{"formula": "tetragonal Ba4S5Sn", "sg": "I4", "xc": "HSE06", "calculated band gap Eg [eV]": 2.53}
{"formula": "trigonal HgMg2Se8Zn5", "sg": "P3m1", "case": "+1.5% uniaxial deformation along [11-20]", "xc": "DD-RSH-CAM", "calculated band gap Eg [eV]": 2.00}